DFT results

At the r2SCAN+U+rVV10 shifted to the HSE06 gap level, K2PbCoCl6 in P-1 shows a n (λ = 589 nm, E at 44° to b) of 1.86, a n(589 nm) at 15° from c of 1.87 and a n (λ = 589 nm, E at 48° to b) of 1.89.
At the r2SCAN+rVV10 shifted to the HSE06 gap level, VF5 in Pnma shows a RI at 589 nm (along a) of 1.75, an index of refraction along b at a wavelength of 589 nm of 1.83 and an index of refraction for c-polarized light (589 nm) of 1.68.
According to r2SCAN+U shifted to the HSE06 gap, V3O4F2 in Pc has an index of refraction at 589 nm approximately perpendicular to the bc-plane of 2.58, a n(589 nm) at 4° from c of 3.20 and an index of refraction along b at a wavelength of 589 nm of 4.06.
At the r2SCAN shifted to the HSE06 gap level, BaCu2Se2 in I4/mmm shows an index of refraction at 589 nm for light polarized perpendicular to the c-axis of 3.02 and an index of refraction for c-polarized light (589 nm) of 3.68.
According to r2SCAN+rVV10 shifted to the HSE06 gap, C16H15N3O6 in P1 has an index of refraction at 47° to the a-axis for a wavelength of 589 nm of 1.55, a n (λ = 589 nm, E at 38° to b) of 2.23 and a n(589 nm) at 43° from c of 2.52.
According to r2SCAN shifted to the HSE06 gap, GdTa7O19 in P-6c2 has an index of refraction at 589 nm for light polarized perpendicular to the c-axis of 2.19 and an index of refraction for c-polarized light (589 nm) of 2.26.
At the r2SCAN+rVV10 shifted to the HSE06 gap level, Re4O9Cl8 in P-1 shows a n(589 nm) at 31° from c of 1.06, an index of refraction at 51° to the a-axis for a wavelength of 589 nm of 2.10 and a n (λ = 589 nm, E at 37° to b) of 2.21.
According to r2SCAN shifted to the HSE06 gap, PmSnSbO6 in P-31c has an index of refraction at 589 nm for light polarized perpendicular to the c-axis of 1.91 and an index of refraction for c-polarized light (589 nm) of 1.87.
At the r2SCAN+U shifted to the HSE06 gap level, Ba5Co5O13Cl in C2/m shows an index of refraction at 6° to the a-axis for a wavelength of 589 nm of 2.42, an index of refraction along b at a wavelength of 589 nm of 2.46 and a refractive index at 589 nm nearly normal to the ab plane of 2.60.
At the r2SCAN shifted to the HSE06 gap + spin-orbit coupling level, CsRbTl2Te2 in P-3m1 shows an index of refraction at 589 nm for light polarized perpendicular to the c-axis of 3.89 and an index of refraction for c-polarized light (589 nm) of 3.76.
According to r2SCAN shifted to the HSE06 gap, scolecite (CaAl2Si3O10·3H2O) has an index of refraction at 14° to the a-axis for a wavelength of 589 nm of 1.50, a n(589 nm) at 33° from c of 1.52 and an index of refraction along b at a wavelength of 589 nm of 1.52. In the lab, it shows a refractive index of 1.519 (scolecite, single crystal, at 589 nm).
According to r2SCAN+rVV10 shifted to the HSE06 gap, CsKOsBr6 in C2 has a refractive index at 589 nm normal to the ab plane of 2.02, a RI at 589 nm (along a) of 2.17 and an index of refraction along b at a wavelength of 589 nm of 2.25.
According to r2SCAN+rVV10 shifted to the HSE06 gap, C6H7ClN2O3 in P2_1/c has an index of refraction at 8° to the a-axis for a wavelength of 589 nm of 1.58, an index of refraction along b at a wavelength of 589 nm of 1.88 and a refractive index at 589 nm nearly normal to the ab plane of 2.03.
According to r2SCAN+rVV10 shifted to the HSE06 gap, AcBrClF in R3m has an index of refraction at 589 nm for light polarized perpendicular to the c-axis of 1.83 and an index of refraction for c-polarized light (589 nm) of 1.81.
At the r2SCAN+rVV10 shifted to the HSE06 gap level, Rb3Ho2BiS6 in C2/m shows a refractive index at 589 nm normal to the ab plane of 2.32, an index of refraction along b at a wavelength of 589 nm of 2.49 and a RI at 589 nm (along a) of 2.50.
At the r2SCAN+U+rVV10 shifted to the HSE06 gap level, Cs2CuVCl6 in P-3m1 shows an index of refraction at 589 nm for light polarized perpendicular to the c-axis of 1.54 and an index of refraction for c-polarized light (589 nm) of 2.10.
According to r2SCAN+rVV10 shifted to the HSE06 gap, Sr8Bi4OF2 in I4/mmm has an index of refraction at 589 nm for light polarized perpendicular to the c-axis of 3.40 and an index of refraction for c-polarized light (589 nm) of 3.24.
According to r2SCAN+rVV10 shifted to the HSE06 gap, C10H24CuN4O14 in P-1 has an index of refraction at 15° to the a-axis for a wavelength of 589 nm of 1.48, a n (λ = 589 nm, E at 23° to b) of 1.58 and a n(589 nm) at 15° from c of 1.63.
According to r2SCAN+rVV10 shifted to the HSE06 gap, Ba2As2Te5 in P2_1 has an index of refraction at 40° to the a-axis for a wavelength of 589 nm of 3.34, a n(589 nm) at 13° from c of 3.56 and an index of refraction along b at a wavelength of 589 nm of 3.53.
At the r2SCAN shifted to the HSE06 gap level, Sc2(TeO3)3 in P2_1/c shows a n(589 nm) at 6° from c of 2.00, an index of refraction at 589 nm approximately perpendicular to the bc-plane of 2.07 and an index of refraction along b at a wavelength of 589 nm of 2.07.
At the r2SCAN+rVV10 shifted to the HSE06 gap level, K2MnZr2S6 in C2/m shows a refractive index at 589 nm normal to the ab plane of 2.33, a RI at 589 nm (along a) of 2.82 and an index of refraction along b at a wavelength of 589 nm of 2.88.
According to r2SCAN shifted to the HSE06 gap, BaLa2TeO7 in P2_1/c has an index of refraction at 4° to the a-axis for a wavelength of 589 nm of 1.99, an index of refraction along b at a wavelength of 589 nm of 2.01 and a refractive index at 589 nm nearly normal to the ab plane of 2.02.
At the r2SCAN+rVV10 shifted to the HSE06 gap level, C6H13Cl2NO2PtS in P-1 shows a n(589 nm) at 27° from c of 1.72, a n (λ = 589 nm, E at 43° to b) of 1.82 and an index of refraction at 42° to the a-axis for a wavelength of 589 nm of 1.84.
At the r2SCAN shifted to the HSE06 gap level, Li2HgS2 in C2/m shows an index of refraction along b at a wavelength of 589 nm of 1.89, an index of refraction at 7° to the a-axis for a wavelength of 589 nm of 2.00 and a refractive index at 589 nm nearly normal to the ab plane of 2.55.